Simulation summary

Formula & Space group & Functional & Result \\
\hline
Cu2SnO4 & Fd-3m, cubic & SevenNet-l3i5 (machine-learned potential) & volume of the unit cell 658.9 Å³; number of formula units Z 8 \\
NiCr2ZrO6 & Pc, monoclinic & r2SCAN+U & volume of the unit cell (20 atoms) 202.2 Å³ \\
MgPbSnSe3 & P3m1, trigonal & r2SCAN & volume of the unit cell 155.1 Å³; number of atoms in the cell 6; volume per atom 25.84 Å³ \\
MgCd3S2Se2 & R3m, rhombohedral & PBEsol+D3(BJ) & volume of the unit cell (hexagonal axes, 24 atoms) 610.4 Å³ \\
Sc3Ge5 & Fdd2, orthorhombic & r2SCAN & volume of the unit cell (64 atoms) 1196 Å³ \\
LaKSeTe & R3m, rhombohedral & PBEsol & volume of the unit cell (hexagonal axes, Z = 3) 412.5 Å³ \\
Zr2VAu & P4/mmm, tetragonal & PBEsol & volume of the unit cell 73.36 Å³; number of atoms in the cell 4 \\
SrCu2S2 & I41/amd & r2SCAN & volume of the unit cell 442.0 Å³; number of formula units Z 4; volume per atom 22.10 Å³ \\
C5H8BrIN2OTe & P-1, triclinic & SevenNet-l3i5+D3(BJ) (machine-learned potential) & volume of the unit cell (Z = 2) 511.0 Å³ \\
SrRuNi & Imma & vdW-DF3-opt1 & volume of the unit cell (12 atoms) 210.3 Å³; volume per atom 17.53 Å³ \\
Zn2SnGeN4 & I-4, tetragonal & r2SCANh & volume of the unit cell 196.5 Å³; number of formula units Z 2; volume per atom 12.28 Å³ \\
NiAs-type CoSb & - & LDA & volume of the unit cell (Z = 2) 63.51 Å³ \\
In3Ga3Sb2As3P & Cm, monoclinic & r2SCAN & volume of the unit cell 648.0 Å³; number of atoms in the cell 24 \\
K2TaBiO6 & Amm2 & PBEsol & volume of the unit cell 274.2 Å³; number of formula units Z 2 \\
LaSc2Ga3 & P4/mmm & HSE06 & volume of the unit cell 127.6 Å³; number of formula units Z 1; volume per atom 21.27 Å³ \\
Ti2Ni2InSb & I-42d & PBEsol & volume of the unit cell (24 atoms) 403.9 Å³ \\